First-principles data

Crystal; Method; Remark; Unrelaxed work of adhesion [J/m^2]; Sheet-to-surface distance [angstrom]; Contact work function [eV]; Vacuum-level shift ΔE_vac upon sheet adsorption [eV]
Mg(0001)–PtSe₂ monolayer interface; r2SCAN+rVV10; the sheet didn't stay whole; 1.38; 2.23; 3.74; 1.26